When TiNbGeC (P63mc) is calculated with r²SCAN, the phonon contribution to the basal-plane electrical resistivity at 300 K is 22.92 micro-ohm cm, the 300 K lattice-scattering resistivity along c is 42.25 micro-ohm cm, the electron-phonon coupling constant λ is 0.558 and the 300 K electron mean free path is 4.633 nm.